We ran r²SCAN on BeSiAsP (Cc) and found that its C46 is -0.9 GPa.
When GaAs (110) on top of RbLaO2 (10-14) is calculated with r²SCAN+rVV10 with HSE06 band edges, the VBO (GaAs relative to RbLaO2) is 1.41 eV and the CBO (GaAs relative to RbLaO2) is -2.03 eV.